| formula | symmetry | theory | remark | result |
|---|---|---|---|---|
| monoclinic Ba2 F6 O1 Sn1 | No. 9 | r²SCAN | signs depend on the cell's orientation | piezoelectric charge constant (d11) 0.4 pC/N; piezoelectric charge constant (d12) 2.5 pC/N; piezoelectric charge constant (d13) -2.3 pC/N; piezoelectric charge constant (d15) -4.9 pC/N; piezoelectric charge constant (d24) -5.4 pC/N; piezoelectric charge constant (d26) 3.8 pC/N |
| monoclinic Ba2 Ga2 O7 Si1 | No. 4 | r²SCAN | signs depend on the cell's orientation | piezoelectric charge constant (d34) -0.3 pC/N; piezoelectric charge constant (d36) 3.7 pC/N |
| YBi(PO4)2 | I-4m2 | r²SCAN | signs depend on the cell's orientation | piezoelectric charge constant (d15) 8.9 pC/N; piezoelectric charge constant (d31) 2.9 pC/N |
| cubic Ge1 Pt1 Zr1 | No. 216 | r²SCAN | signs depend on the cell's orientation | piezoelectric charge constant (d14) 5.4 pC/N |
| cubic Ag3 Cr1 F1 O4 | No. 215 | r²SCAN | signs depend on the cell's orientation | piezoelectric charge constant (d14) 86.0 pC/N |
| chalcopyrite zinc silicon nitride | - | r²SCAN | signs depend on the cell's orientation | piezoelectric charge constant (d14) 2.4 pC/N; piezoelectric charge constant (d36) 1.8 pC/N |
| monoclinic strontium aluminate | No. 5 | r²SCAN | signs depend on the cell's orientation | piezoelectric charge constant (d34) -7.5 pC/N; piezoelectric charge constant (d36) 5.6 pC/N |
| monoclinic B6 Ba3 H2 O13 | No. 7 | r²SCAN | signs depend on the cell's orientation | piezoelectric charge constant (d11) 0.0 pC/N; piezoelectric charge constant (d12) -2.0 pC/N; piezoelectric charge constant (d13) 0.6 pC/N; piezoelectric charge constant (d15) 6.4 pC/N; piezoelectric charge constant (d24) 2.5 pC/N; piezoelectric charge constant (d26) -1.1 pC/N |
| CdAl4Sb4S | R3m | r²SCAN+rVV10 and r²SCAN | signs depend on the cell's orientation | piezoelectric charge constant (d15) 0.5 pC/N; piezoelectric charge constant (d22) -0.6 pC/N; piezoelectric charge constant (d31) -0.6 pC/N; piezoelectric charge constant (d33) -0.8 pC/N |
| 3R-WSe2 | R3m | r²SCAN+rVV10 and r²SCAN | signs depend on the cell's orientation | piezoelectric charge constant (d15) 1.0 pC/N; piezoelectric charge constant (d22) -2.2 pC/N; piezoelectric charge constant (d31) -0.1 pC/N; piezoelectric charge constant (d33) 1.9 pC/N |